Simulation summary

Ca₃LaMnBi₅ [#166]
functional: r²SCAN
crystal density: 6.75 g/cm3
energy relative to competing phases: 93 meV/atom
cohesive energy: 3.23 eV per atom
density of states at the Fermi level: 0.19 per eV per atom

Si₂₄Mg₁₄.₁O₆₂ glass
functional: r2SCAN+rVV10
remark: a learned potential made the glass
mass per unit volume: 2.602 g/cm3
Young's modulus (Y): 85.153 GPa
avg. CN of cations: 4.241
average bond length: 1.787 angstrom
formation energy: -2.969 eV per atom

CaC2O4 [Pmna]
functional: r2SCAN+rVV10
crystal density: 1.97 g/cm3
energy relative to competing phases: 94 meV/atom
cohesive energy: 6.12 eV per atom

germanium-antimony-tellurium glass (43 at.% Ge, 23 at.% Sb and 34 at.% Te)
functional: r2SCAN+rVV10
remark: a learned potential made the glass
mass per unit volume: 5.677 g/cm3
Young's modulus (Y): 34.623 GPa
average coordination number: 3.170
average bond length: 2.684 angstrom
formation energy: 0.089 eV per atom

ZrAu2AsP [P21/m]
functional: r2SCAN+rVV10
crystal density: 11.07 g/cm3
energy relative to competing phases: 49 meV/atom
cohesive energy: 4.63 eV per atom
density of states at the Fermi level: 0.23 per eV per atom

Co3Ir5 [C2/c]
functional: r²SCAN
crystal density: 17.97 g/cm3
cohesive energy: 6.18 eV per atom
density of states at the Fermi level: 0.89 per eV per atom

La₃Th₄Ga₃ [#186]
functional: r²SCAN
crystal density: 8.66 g/cm3
energy relative to competing phases: 98 meV/atom
cohesive energy: 4.72 eV per atom
density of states at the Fermi level: 1.18 per eV per atom

HfZrW2C2N2 [C2/m]
functional: r²SCAN
crystal density: 12.63 g/cm3
average nearest-neighbor distance ⟨d_NN⟩: 2.134 angstrom
lattice constant a: 20.87 angstrom
b lattice parameter: 3.160 angstrom
lattice parameter c: 5.513 angstrom
angle β between the conventional lattice vectors a and c: 94.31 deg